DFT results

compound; space group; system; theory; remark; result
ZnSnTeO6; P321; mobile holes (h⁺); HSE06 with spin–orbit coupling; -; "maximum power factor divided by relaxation time at 300 K 12 ×10¹⁰ W/(m K² s); maximum power factor divided by relaxation time at 600 K 15 ×10¹⁰ W/(m K² s); maximum power factor divided by relaxation time at 900 K 14 ×10¹⁰ W/(m K² s)"
TiSe3; P21/m; -; r²SCAN with spin–orbit coupling; The undoped crystal's own electrons and holes change the coefficient by 10 μV/K or more up to 10¹⁹ per cm³ at 300 K, up to 10²⁰ at 600 K and up to 10²⁰ at 900 K, and the second set's often at heavier doping and lower temperature too. Those values, of which some even have their sign reversed, hang on the gap, and on giving electrons and holes the same relaxation time. r2SCAN usually makes a gap too narrow. HSE06 gives these bands a gap of 0.46 eV; "Seebeck coefficient S of the undoped material at 300 K -135 uV/K; Seebeck coefficient S of the undoped material at 600 K -132 uV/K; Seebeck coefficient S of the undoped material at 900 K -120 uV/K"
Co3Ru; P-6m2; absolute temperature 600 K; r2SCAN meta-GGA; -; "50% quantile of the κ_L-weighted phonon frequency distribution 136 cm^-1; 90% quantile of the κ_L-weighted phonon frequency distribution 197 cm^-1"
GdBi4O8; Cm; -; r2SCAN meta-GGA; -; highest spin moment in any atom-centred sphere 6.86 Bohr magnetons
B4N3P; Amm2; -; GFN1-xTB (tight binding); -; "harmonic average of the effective mass of holes over crystal directions 0.467 m₀; VRH shear modulus G 231.9 GPa; Young's modulus E in the Hill approximation 548.2 GPa; ν_VRH 0.182; empirical Vickers hardness estimate 35.01 GPa"
ZnInGaO4; R3m; point defect Ba_In; r²SCAN with HSE06 band edges; further charges may be stable; "charge-state transition level (0/−1) referenced to the VBM 0.73 eV; charge-state transition level (0/−1) under the CBM 2.28 eV"
TiVO4; P-421m; -; r²SCAN+U; -; net magnetic moment μ 0.0 μ_B/atom
a-Ga0.8Nb0.2O1.7/1L-MoS2; -; -; r2SCAN meta-GGA; "a learned potential made the glass; this method failed its lab check"; "insulator density 4.458 g/cm3; ε_inf (insulator) 3.368"
ordered Ba0.25Sr0.75Cu2B2O6; P222; -; r2SCAN meta-GGA; -; spacing between the uppermost valence band and the next one of like spin 0.00 eV
P2Te; C2/m; -; r²SCAN+rVV10; -; "reflectivity (450 nm) 37 %; reflectivity (550 nm) 37 %; reflectivity (633 nm) 40 %; reflectivity (650 nm) 41 %"
K4HCl3; Cmmm; -; r²SCAN+rVV10; -; "main component V_zz of the EFG tensor at H -0.007 ×10²¹ V/m²; η_Q(H) 0.24; size of the H NMR quadrupolar coupling C_Q 0.0005 MHz; highest pure quadrupole resonance frequency of hydrogen 0.0004 MHz"
UPd4Al; F-43m; -; DFT (PBEsol); without LO-TO splitting; highest optical phonon frequency at Γ 330 cm^-1
CoInTeO6; P312; -; HSE06 hybrid DFT; -; "calculated smallest direct gap 3.83 eV; calculated E_gap with SO coupling 3.40 eV"
Au5Ge2Sb2; C2/m; -; r2SCAN meta-GGA; -; atomic volume 23 Å^3/atom
Ca2AgSi3; Fmmm; electrons; HSE06 with spin–orbit coupling; -; "maximum power factor divided by relaxation time at 300 K 0.12 ×10¹⁰ W/(m K² s); maximum power factor divided by relaxation time at 600 K 1.2 ×10¹⁰ W/(m K² s); maximum power factor divided by relaxation time at 900 K 4.1 ×10¹⁰ W/(m K² s)"
HgFe; P4/mmm; at the lattice parameters of PtFe; WC; -; "average DOS within approximately ±0.4 eV of the Fermi level 1.621 states/eV per atom; largest single-site spin moment (m_max) 1.975 Bohr magnetons"
CoPtF6; R-3; absolute temperature 300 K; r²SCAN+U; -; "single-grain lattice thermal conductivity κ_l (a axis, 100 nm grain) 5.8 W/(m K); intragranular κ_lat along the b axis (grain size 100 nm) 5.8 W/(m K); grain-interior phonon thermal conductivity parallel to c at 100 nm grain size 7.8 W/(m K)"
alpha-ThSi2; -; -; r2SCAN meta-GGA; -; product of resistivity and electron mean free path along the least favourable axis 11.2 ×10⁻¹⁶ Ω m²
orthorhombic Ca2SiO4(010) on top of orthorhombic Bi2SiO5(100); -; -; r²SCAN+rVV10; -; minimum interfacial distance 2.12 Å
ZnIn; P21/m; -; r2SCAN meta-GGA; -; "volume-normalized absorption cross section of a small nanosphere in water (400–700 nm) 5.8 μm²/μm³; volume-normalized absorption cross section of a small nanosphere in water (700–1350 nm) 2.4 μm²/μm³"
VZn2In; P4/mmm; -; r2SCAN meta-GGA; -; "vanadium 3d occupation number per atom 4.2; band center ε_3d − E_F of occupied V states -1.61 eV; zinc 3d occupation number per atom 10; band center ε_3d − E_F of occupied Zn states -7.75 eV; indium 5s occupation number per atom 1.4; band center ε_5s − E_F of occupied In states -6.59 eV"
amorphous Al39B22Ca20Si19 oxide; -; -; r²SCAN+rVV10; "a learned potential made the glass; this method failed its lab check; its conductivities tend to be low"; "κ at 300 K in the Allen-Feldman model 0.894 W/(m K); thermal diffusivity a (T = 300 K) 0.425 mm²/s"
CaAuIn4; Pmma; -; r2SCAN meta-GGA; -; "shortest Au–In bond length 2.82 Å; shortest Ca–Au bond length 2.98 Å; smallest indium–indium separation d_min 3.04 Å"
Hf4S5Te3; Pm; +1.6% uniaxial strain along [100], other dimensions held; r²SCAN+D3(BJ); without LO-TO splitting; highest optical phonon frequency at Γ 314 cm^-1
Na3ErV2O8; P21/c; point defect Cu_Na; the study of a defect in HSE06 (with r²SCAN's lattice and size correction); 4f levels left out; "HSE06 donor ionization energy 2.10 eV; distance of the deepest charge transition level from the closer band edge, calculated with HSE06 2.10 eV"
Ca2La3Ge5; Cmcm; -; r2SCAN meta-GGA; the magnetic order is undecided; net magnetic moment μ 0.0 μ_B/atom
La5CuBi3; P63/mcm; -; r2SCAN meta-GGA; with spin-orbit coupling; signed distance to the hull of all other phases (positive above) 43 meV atom⁻¹
CaAg2In; Fm-3m; at 6 GPa; r²SCAN-L; -; "average DOS within approximately ±0.2 eV of the Fermi level 0.424 states/eV per atom; mean Fermi speed 7.943 10⁵ m/s"
Ba3Zn6Si4TeO20; C2/m; (010) surface, ending in Zn over 2 O and, on the other side, ending in Si2O4 over Zn2O2; r2SCAN meta-GGA; -; "average surface energy of the two slab faces 1.24 J/m²; energy of occupied surface states above the valence band maximum 0.13 eV; E_CBM − E_SS (lowest unoccupied surface state) 0.26 eV; mean direction-averaged surface stress (tensile positive) 0.3 N/m"
ordered Ta0.5Nb0.5Mn2; P-3m1; -; r2SCAN meta-GGA; -; "main component V_zz of the EFG tensor at Ta -8.05 ×10²¹ V/m²; η_Q(Ta) 0.88; size of the Ta NMR quadrupolar coupling C_Q 617 MHz; highest pure quadrupole resonance frequency of tantalum 121 MHz; main component V_zz of the EFG tensor at Nb -3.59 ×10²¹ V/m²; η_Q(Nb) 0.66"
C20H12N4S4; P-1; -; r²SCAN+rVV10; -; "average atomic basin volume of carbon from Bader analysis 10.3 Å^3; average atomic basin volume of hydrogen from Bader analysis 6.8 Å^3; average atomic basin volume of nitrogen from Bader analysis 15.5 Å^3; average atomic basin volume of sulfur from Bader analysis 25.7 Å^3"
Ti2Pd3Cu4; C2/m; -; r2SCAN meta-GGA; -; "main component V_zz of the EFG tensor at Ti 1.77 ×10²¹ V/m²; η_Q(Ti) 0.01; size of the Ti NMR quadrupolar coupling C_Q 10.6 MHz; highest pure quadrupole resonance frequency of titanium 2.27 MHz"